First-principles data

Crystal & Symmetry & System & Method & Remark & Result \\
\hline
BeZn$_{3}$Te$_{4}$ & P-43m, No. 215 & - & HSE06 hybrid DFT & - & calculated direct gap E$_{g}$^dir 2.73 eV; calculated band gap with SOC 2.42 eV \\
SnAu$_{2}$BaS$_{4}$ & I222, No. 23 & at 300 K & r2SCAN+rVV10 & - & third-order force as a percentage of the second-order force for classical thermal displacements 21; four-phonon scattering as a percentage of all scattering of heat-carrying phonons 13; off-diagonal contribution to lattice thermal conductivity in percent 7 \\
cobalt hydroxyarsenate & Pnnm, No. 58 & - & HSE06 hybrid DFT & - & max. abs. magnetic moment per Co atom (within atomic spheres) 2.63 μ_B \\
PbSiCl$_{6}$ & Fm-3m, No. 225 & - & r2SCAN meta-GGA & - & heat of formation -1.09 eV/atom \\
strontium hexafluorozirconate & Cmme, No. 67 & niobium substituting for zirconium & r2SCAN with HSE06 band edges & - & charge-state transition level (0/-) referenced to the VBM 6.99 eV \\
Fm-3m Pt(110) on Pa-3 SrN2O6(110), fit 2 & - & - & r2SCAN+rVV10 & this method failed a lab check: work of separation & W$_{sep}$ 0.626 J m⁻² \\
UScK$_{2}$Te$_{4}$ & P2/m, No. 10 & - & r2SCAN+rVV10 & - & hole effective mass along the b axis 0.51 m0 \\
interface between CaGe and Si(111) & - & - & r2SCAN with HSE06 band edges & - & Φ$_{Bn}$ 0.648 eV; Φ$_{Bp}$ 0.471 eV \\
nickel chromate & Cmcm, No. 63 & - & r2SCAN meta-GGA & - & calculated direct gap E$_{g}$^dir 1.71 eV \\
Rh$_{2}$MgY & Fm-3m, No. 225 & - & r2SCAN meta-GGA & - & bare conduction-electron plasma energy E$_{p}$ 5.37 eV; lowest plasmon energy 11.96 eV; interband threshold energy E$_{ib}$ 0.41 eV; LSPR quality factor −ε′/ε″ (λ = 633 nm) 0.28; solar absorptance α$_{s}$ (opaque) 38 %; VLT (10 nm film) 29 % \\
SnSr$_{2}$GeTe$_{5}$ & Cmc2$_{1}$, No. 36 & - & r2SCAN+rVV10 & - & NN Ge–Te separation 2.59 Å; NN Sn–Te separation 2.93 Å; NN Sr–Te separation 3.30 Å \\
Zr6PdIn & Pm-3 & neutral Pd vacancy, 32-atom cell, from the pure elements & DFT (PBEsol) & - & E$_{f}$ 3.96 eV \\